According to r2SCAN meta-GGA, the Sn_Ge-B_Ge associate in zinc blende SiGe (an ordered alloy) (remark: B_Ge–Sn_Ge(-1) can rearrange into a lower defect; Sn_Ge(0) can rearrange into a lower defect) has a pair binding energy for B_Ge⁻ + Sn_Ge⁰ -> (B_Ge-Sn_Ge)⁻ (energy cost of separating the pair) of 0.06 eV. At the DFT (PBEsol) level, Au3PS4 (P-43m) (remark: without LO-TO splitting) shows a highest phonon wavenumber at q = 0 (without LO–TO splitting) of 405 1/cm. At the r²SCAN+rVV10 level, PbCd12Zn3Se16 (I-43m) shows a G of 13 GPa and an E-modulus of 37 GPa. At the r²SCAN+U level, TiTaO4 (Cmmm) shows an antiferromagnetic ordering temperature of 29 K, a mean-field transition temperature TMF of 77 K and a Curie–Weiss temperature of -83 K. At the r²SCAN+rVV10 level, monoclinic NpInBr4 (C2/c) shows a magnitude of the spin contribution to the neptunium magnetic moment in the presence of SOC of 3.60 Bohr magnetons and a spin contribution to the total magnetic moment with SOC of 3.88 μB per formula unit. According to TASK, rhombohedral GaLuSe2 (R-3m) has a hole effective mass mh* harmonically averaged over directions of 0.224 m₀. According to DFT (PBEsol), trigonal NbZnF6 (P312) (+2.4% biaxial strain in the (0001) plane, other dimensions held) has a softest optical mode frequency at q = 0 (negative if unstable) of 105.2 1/cm. At the r²SCAN+rVV10 level, I4/mmm TiAl3(101) on F-43m ZnTe(110), fit 2 (remark: this method failed a lab check: work of separation) shows an ideal work of separation of 1.52 J/m2. At the r²SCAN+rVV10 level, C(110) [Fd-3m] on BaO2(110) [I4/mmm], fit 4 shows a shortest interfacial contact distance of 3.10 angstrom. At the r2SCAN meta-GGA level, MgZr2Ga (P4/mmm) shows an imaginary part of the interband dielectric function at 3 eV of 13 and an imaginary part of the interband dielectric function at 5 eV of 8.5. At the r2SCAN meta-GGA level, tetragonal InCa (I4/mmm) shows a 11 component of the elastic stiffness tensor in Voigt notation of 68.5 GPa, a 12 component of the elastic stiffness tensor in Voigt notation of 18.5 GPa, a 13 component of the elastic stiffness tensor in Voigt notation of 29.3 GPa, a 33 component of the elastic stiffness tensor in Voigt notation of 51.0 GPa, a 44 component of the elastic stiffness tensor in Voigt notation of 30.0 GPa and a 66 component of the elastic stiffness tensor in Voigt notation of 29.9 GPa. At the r2SCAN meta-GGA level, alpha-BaHfP2O8 (remark: has imaginary modes) shows a most negative phonon frequency of -34 1/cm and a maximum phonon frequency of 1197 1/cm.